First-principles data

- Sr2SeTe [R-3m, No. 166]: r2SCANh theoretical smallest direct gap 3.298 eV
- Mg2YSbO6 [R3, No. 146], +1.2% shear deformation between [0001] and [1-100]: r2SCAN (remark: doubtful) hole mass (harmonic mean over directions) 3.962 m_e
- BaY4In5 [P4/mmm]: r2SCAN colour CIELAB (L*) 81, colour CIELAB (a*) 0.00, colour CIELAB (b*) 0.00, colour CIELAB (C*) 0.00
- CaAl2Te4 [P4/nbm, No. 125], Te_{i} defect: r2SCAN+rVV10 with HSE06 band edges transition level above valence band (+2/+1) 1.12 eV, transition level below conduction band (+2/+1) 0.85 eV, transition level above valence band (+1/0) 1.22 eV, transition level below conduction band (+1/0) 0.75 eV, transition level above valence band (0/-1) 1.73 eV, transition level below conduction band (0/-1) 0.24 eV
- HfZrO4 [Pc], Mg on Hf's site next to W on Hf's site, an ordered alloy: HSE06 (remark: some electrons of Mg_Hf–W_Hf(-5) may be the host's own; Mg_Hf–W_Hf(-5) may not be converged) metastable transition level above valence band (-4/-5) 5.24 eV, metastable transition level below conduction band (-4/-5) 0.34 eV
- Be3N2 [R3m, No. 160], temperature: 300, bands: hse06, carriers: electrons, doping: 19: strained cells' levels (r2SCAN, without spin-orbit coupling) electrons' deformation potential 2.0 eV
- La2Pd3Zn4Ga [P-4m2, No. 115]: r2SCAN elastic constant (C11) 118 GPa, elastic constant (C12) 63.1 GPa, elastic constant (C13) 92.4 GPa, elastic constant (C33) 113 GPa, elastic constant (C44) 22.8 GPa, elastic constant (C66) 7.0 GPa
- YRuGa5 [P4/mmm, No. 123]: r2SCAN permittivity at 633 nm (ε1) -0.40, permittivity at 633 nm (ε2) 18